Simulation summary

1. tetragonal LaCr$_{2}$Si$_{2}$C [P4/mmm, no. 123]: r2SCAN hull distance 26 meV per atom, energy of cohesion 5.06 eV/atom, DOS at the Fermi level 0.45 per eV per atom, Sommerfeld constant without mass enhancement 6.36 mJ/(mol K²), crystal density 5.74 g/cc
2. hexagonal Zr-Mn-Sn compound Zr$_{2}$Mn$_{3}$Sn [P6$_{3}$/mmc, no. 194]: r2SCAN hull distance 18 meV per atom, energy of cohesion 4.35 eV/atom, DOS at the Fermi level 0.52 per eV per atom, Sommerfeld constant without mass enhancement 7.38 mJ/(mol K²), crystal density 7.01 g/cc, formation energy per atom including spin-orbit coupling -0.292 eV/atom
3. orthorhombic lithium strontium ytterbium phosphide (Li$_{4}$SrYb$_{2}$P$_{4}$) [Immm, no. 71]: r2SCAN hull distance 38 meV per atom, energy of cohesion 3.44 eV/atom, DOS at the Fermi level 0.52 per eV per atom, Sommerfeld constant without mass enhancement 13.4 mJ/(mol K²), crystal density 4.83 g/cc, formation energy per atom including spin-orbit coupling -1.104 eV/atom
4. C49 HfSi$_{2}$ [Cmcm, no. 63]: r2SCAN hull distance 10 meV per atom, energy of cohesion 5.79 eV/atom, DOS at the Fermi level 0.21 per eV per atom, Sommerfeld constant without mass enhancement 1.50 mJ/(mol K²), crystal density 8.02 g/cc, formation energy per atom including spin-orbit coupling -0.561 eV/atom; vs lab value: density = 8.03 g/cm³ (theoretical density)
5. Ni2Ga [P-3m1]: r2SCAN hull distance 26 meV per atom, energy of cohesion 4.35 eV/atom, DOS at the Fermi level 0.46 per eV per atom, Sommerfeld constant without mass enhancement 3.27 mJ/(mol K²), crystal density 9.10 g/cc
6. monoclinic palladium zinc arsenide (Pd$_{8}$ZnAs$_{2}$) [Cm, no. 8]: r2SCAN hull distance 47 meV per atom, energy of cohesion 4.00 eV/atom, DOS at the Fermi level 0.47 per eV per atom, Sommerfeld constant without mass enhancement 12.3 mJ/(mol K²), crystal density 10.55 g/cc
7. Y7Ni2Te2 [Imm2]: r2SCAN hull distance 0.0 meV per atom, energy of cohesion 4.62 eV/atom, DOS at the Fermi level 0.67 per eV per atom, Sommerfeld constant without mass enhancement 17.4 mJ/(mol K²), crystal density 5.63 g/cc, formation energy per atom including spin-orbit coupling -0.733 eV/atom
8. rhombohedral Ta-Co compound Ta$_{7}$Co$_{6}$ [R$\bar{3}$m, no. 166]: r2SCAN hull distance 51 meV per atom, energy of cohesion 6.62 eV/atom, DOS at the Fermi level 0.94 per eV per atom, Sommerfeld constant without mass enhancement 28.9 mJ/(mol K²), crystal density 14.62 g/cc, formation energy per atom including spin-orbit coupling -0.157 eV/atom